At the r2SCAN level, Ta₄CuNiAl₄ [No. 38] shows a cell volume of 304.3 Å³ and a number of formula units Z of 2. At the PET-OMat-S (machine-learned potential) level, MnCoPd2 [Pmmm] shows a unit cell volume (Z = 1) of 56.20 Å³. At the r2SCAN level, Fe4Ge3 [Cmcm] shows a volume of the unit cell of 393.7 Å³, a number of atoms in the cell of 28 and a volume per atom of 14.06 Å³. According to MACE-MPA-0+D3(BJ) (machine-learned potential), Y2Sc3AlN6 [Cm] has a cell volume V of 286.5 Å³ and a number of formula units Z of 2. At the r2SCAN level, WC-type ZrSe shows a unit cell volume (2 atoms) of 40.20 Å³ and a volume per atom of 20.10 Å³. According to r²SCAN+rVV10, Ga2Te [C2/m] has a cell volume (96 atoms) of 2584 Å³. At the SevenNet-0 (machine-learned potential) level, SnPbO₃ [No. 146] shows a unit cell volume (hexagonal axes, Z = 6) of 577.0 Å³. At the RPBE level, Heusler Rh₂CuSn shows a unit cell volume of 245.6 Å³, a number of atoms in the cell of 16 and a volume per atom of 15.35 Å³. At the PBEsol level, Sr4Cu2Al3 [C2/m] shows a volume of the unit cell (18 atoms) of 489.8 Å³ and a volume per atom of 27.21 Å³. According to PBEsol, MnGaAl₂ [No. 139] has a volume of the conventional unit cell (Z = 2) of 109.9 Å³. At the vdW-DF-cx level, NbWSi4 [Amm2] shows a unit cell volume (12 atoms) of 172.4 Å³. According to MACE-MPA-0+D3(BJ) (machine-learned potential), SiS2-type beryllium chloride has a volume of the conventional unit cell of 271.1 Å³, a number of atoms in the cell of 12 and a volume per atom of 22.59 Å³.